{"formula": "ordered LaPt₂Sb₁.₅As₀.₅", "sg": "P4̄m2", "xc": "r2SCAN meta-GGA", "Fermi-level DOS including spin-orbit effects [per eV per atom]": 0.32}
{"formula": "IrCuSn4", "sg": "I41/amd", "xc": "r2SCAN meta-GGA", "Fermi-level DOS including spin-orbit effects [per eV per atom]": 0.28}
{"formula": "Y₂Au₃Sn", "sg": "Pmm2", "xc": "r2SCAN meta-GGA", "Fermi-level DOS including spin-orbit effects [per eV per atom]": 0.43}
{"formula": "CoRh₂Ir", "sg": "I4/mmm", "xc": "r2SCAN meta-GGA", "Fermi-level DOS including spin-orbit effects [per eV per atom]": 0.92, "cohesive energy per atom with spin-orbit coupling (SOC) [eV atom⁻¹]": 5.37}
{"formula": "RhPt₃Zn₄", "sg": "P4/mmm", "xc": "r2SCAN meta-GGA", "Fermi-level DOS including spin-orbit effects [per eV per atom]": 0.19, "cohesive energy per atom with spin-orbit coupling (SOC) [eV atom⁻¹]": 3.89}
{"formula": "PbZr₄S₈", "sg": "R3̄m", "xc": "r2SCAN+rVV10", "Fermi-level DOS including spin-orbit effects [per eV per atom]": 0.42}
{"formula": "TaPd₆Au₅", "sg": "Cmmm", "xc": "r2SCAN meta-GGA", "Fermi-level DOS including spin-orbit effects [per eV per atom]": 0.30}
{"formula": "Sb10S3", "sg": "R-3m", "xc": "r2SCAN+rVV10", "Fermi-level DOS including spin-orbit effects [per eV per atom]": 0.09}
{"formula": "CaPt4Ga6", "sg": "P-6m2", "xc": "r2SCAN meta-GGA", "Fermi-level DOS including spin-orbit effects [per eV per atom]": 0.36}
{"formula": "BaScTe₃", "sg": "Pnma", "xc": "r2SCAN+rVV10", "Fermi-level DOS including spin-orbit effects [per eV per atom]": 0.45}
{"formula": "Mg6Ag5Au", "sg": "Cmmm", "xc": "r2SCAN meta-GGA", "Fermi-level DOS including spin-orbit effects [per eV per atom]": 0.26}
{"formula": "NbW₂Mo", "sg": "F4̄3m", "xc": "r2SCAN meta-GGA", "Fermi-level DOS including spin-orbit effects [per eV per atom]": 0.45}
{"formula": "LaPt₂Al", "sg": "P6₃/mmc", "xc": "r2SCAN meta-GGA", "Fermi-level DOS including spin-orbit effects [per eV per atom]": 0.46, "cohesive energy per atom with spin-orbit coupling (SOC) [eV atom⁻¹]": 5.60}
{"formula": "Zn2Sb", "sg": "C2/m", "xc": "r2SCAN meta-GGA", "Fermi-level DOS including spin-orbit effects [per eV per atom]": 0.32}
{"formula": "TiTa₂Si₂", "sg": "P4/mbm", "xc": "r2SCAN meta-GGA", "Fermi-level DOS including spin-orbit effects [per eV per atom]": 0.23, "cohesive energy per atom with spin-orbit coupling (SOC) [eV atom⁻¹]": 6.52}
{"formula": "PtAu₂", "sg": "I4/mmm", "xc": "r2SCAN meta-GGA", "Fermi-level DOS including spin-orbit effects [per eV per atom]": 0.45}
{"formula": "Y₃Pt₂Ag", "sg": "Cmmm", "xc": "r2SCAN meta-GGA", "Fermi-level DOS including spin-orbit effects [per eV per atom]": 0.59}
{"formula": "Y₅Os₄Ge₁₀", "sg": "P4/mbm", "xc": "r2SCAN meta-GGA", "Fermi-level DOS including spin-orbit effects [per eV per atom]": 0.52}
{"formula": "CaIrIn₅", "sg": "P4/mmm", "xc": "r2SCAN meta-GGA", "Fermi-level DOS including spin-orbit effects [per eV per atom]": 0.34}
{"formula": "Sc₆Ag₅Bi", "sg": "Immm", "xc": "r2SCAN meta-GGA", "Fermi-level DOS including spin-orbit effects [per eV per atom]": 0.77}
{"formula": "Sr₃CrSb₂O₉", "sg": "P3̄m1", "xc": "r2SCAN+U", "Fermi-level DOS including spin-orbit effects [per eV per atom]": 0.07}
{"formula": "Rb₅Pu₃O₁₂", "sg": "P6̄2m", "xc": "r2SCAN meta-GGA", "Fermi-level DOS including spin-orbit effects [per eV per atom]": 0.27}
{"formula": "PdAuZn", "sg": "Cm", "xc": "r2SCAN meta-GGA", "Fermi-level DOS including spin-orbit effects [per eV per atom]": 0.22}
{"formula": "HfZr₃CN₃", "sg": "Pm3̄m", "xc": "r2SCAN meta-GGA", "Fermi-level DOS including spin-orbit effects [per eV per atom]": 0.28, "cohesive energy per atom with spin-orbit coupling (SOC) [eV atom⁻¹]": 7.32}
{"formula": "SrAu₄Sn₁₂", "sg": "Im3̄", "xc": "r2SCAN meta-GGA", "Fermi-level DOS including spin-orbit effects [per eV per atom]": 0.36}
{"formula": "NbPd2Au", "sg": "Pm", "xc": "r2SCAN meta-GGA", "Fermi-level DOS including spin-orbit effects [per eV per atom]": 0.56}
{"formula": "YAu₆In₂", "sg": "C2/m", "xc": "r2SCAN meta-GGA", "Fermi-level DOS including spin-orbit effects [per eV per atom]": 0.33}
{"formula": "YHfCu₆", "sg": "Pmm2", "xc": "r2SCAN meta-GGA", "Fermi-level DOS including spin-orbit effects [per eV per atom]": 0.51, "cohesive energy per atom with spin-orbit coupling (SOC) [eV atom⁻¹]": 4.32}
{"formula": "Sc₄AgAu₂Ga", "sg": "R3̄m", "xc": "r2SCAN meta-GGA", "Fermi-level DOS including spin-orbit effects [per eV per atom]": 0.63}
{"formula": "RhRuTe₄", "sg": "P2₁/c", "xc": "r2SCAN meta-GGA", "Fermi-level DOS including spin-orbit effects [per eV per atom]": 0.61}
{"formula": "CeCuSn", "sg": "P6₃/mmc", "xc": "r2SCAN meta-GGA", "Fermi-level DOS including spin-orbit effects [per eV per atom]": 0.16}
{"formula": "Pd₂Au₃Sn₂", "sg": "C2/m", "xc": "r2SCAN meta-GGA", "Fermi-level DOS including spin-orbit effects [per eV per atom]": 0.26}